Calculated properties

HfSe2S in P21/m, start: HSE06 | G0W0@HSE06 | smallest direct quasiparticle gap from G0W0 on top of HSE06: 1.31 eV | difference between the lowest direct and fundamental band gaps (E_dir − Eg) from G₀W₀ on top of HSE06: 0.19 eV
wurtzite beryllia in P63mc, B replacing Be next to B replacing Be | HSE06 (remark: the host may rearrange around B_Be–B_Be(-4); B_Be–B_Be(-4) may not be converged) | E(2−/4−) - E_VBM: 7.83 eV | E_CBM - E(2−/4−): 1.75 eV
monoclinic CuCrIrO6 in Cc | r2SCAN+U | energy above the hull (EAH): 131 meV per atom | mass density: 7.10 g cm⁻³ | ΔHf (incl. SOC): -1.141 eV/atom
KxNa1−xNbO3 (x = 0.5)/LaScO3 heterostructure grown on K0.5Na0.5NbO3(001) | a dielectric-dependent hybrid with spin–orbit coupling | barrier height for holes going from K0.5Na0.5NbO3 to LaScO3: -0.040 eV | theoretical Eg(K0.5Na0.5NbO3): 3.067 eV | theoretical Eg(LaScO3): 6.213 eV
Li6Ni2CuN3 in R-3, (11-20) surface | r2SCAN | specific surface energy: 0.5 J/m²
tetragonal FrPbSn in P4/nmm | r2SCAN | formation energy: -0.3 eV/atom
tetragonal Cs3Tl2I2Br5 in I4/mmm | r2SCAN+rVV10 | real part of the dielectric function at 633 nm: 4.0 | imaginary relative permittivity (2nk) at 633 nm: 1.5
triclinic InGaAlBAsN3 in P1 | PBEsol | K0: 152 GPa
hexagonal BaRh6Sb4 in P-6m2 | r2SCAN | electric field gradient Vzz at Ba: -3.07 ×10²¹ V/m² | Ba quadrupolar asymmetry parameter ηQ: 0.00 | magnitude of CQ(Ba): 17.5 MHz | highest NQR transition frequency for Ba: 8.77 MHz
orthorhombic BaTi3Bi4 in Fmmm | r2SCAN+rVV10 | width of the hyperbolic frequency range: 0.06 eV | absorptive part ε2 of the interband dielectric function averaged from 800 to 2500 nm: 23
tetragonal Ta4SiBi2 in I4/mcm, no spin | r2SCAN+rVV10 | mass density: 14.25 g cm⁻³ | crystal binding energy relative to isolated atoms: 6.33 eV/atom | density of states at the Fermi energy: 0.522 per eV per atom
monoclinic Pd4CuIn in C2/m | r2SCAN | unscreened Drude plasma frequency ħω_p: 5.98 eV | unscreened plasma energy (minimum over polarisation directions): 5.62 eV | localized surface plasmon resonance quality factor −ε1/ε2 at 633 nm: 0.50 | fraction of incident sunlight absorbed by an opaque specimen: 34 % | visible transmittance T_vis at a film thickness of 10 nm: 30 % | width of the hyperbolic frequency range: 0.00 eV